Simulation summary

Within r²SCAN, β-LiAl (Fd-3m) is found to have a cell volume V (Z = 8) of 256.7 Å³.

Th2Pd (I4/mcm) was studied in PET-OMat-S (machine-learned potential), where its unit cell volume (12 atoms) equals 321.2 Å³.

TaTi3O8 (R-3) was studied in r²SCAN, where its unit-cell volume (hexagonal axes) equals 356.8 Å³ and its number of atoms in the cell equals 36.

Co2GaAl (P4/mmm) was studied in GGA-PBE, where its conventional cell volume equals 47.48 Å³ and its number of atoms in the cell equals 4.